First-principles data

Compound & Space group & Theory & Magnetic moment [μB/formula unit] \\
\hline
Sr2Si5 & Amm2 & DFT (r2SCAN) & 0.00 \\